First-principles data

crystal, space group, functional, theoretical energy band gap [eV]
WTa, P4/nmm, HSE06, 0.00